First-principles data

YZr2N3 in I4/mmm, oxygen on the nitrogen site (O_N) (next to 1 Y and 5 Zr), 1/15 substitution / LDA / density of states N(E) averaged over approximately E_F ± 0.4 eV 0.267 states/eV per atom
TiTa2NbCo8 in Pmm2 / r²SCAN / density of states N(E) averaged over approximately E_F ± 0.4 eV 1.073 states/eV per atom / spin polarization P close to the Fermi level 1.14 % / maximum local spin moment 1.560 μB
UMn4Al8 in I4/mmm / r²SCAN / formation enthalpy -0.31 eV per atom
BaRhIrAl2 in I-4m2 / SG4 / frequency of the lowest Γ-point optical mode (negative values denote imaginary frequencies) 99.11 cm^-1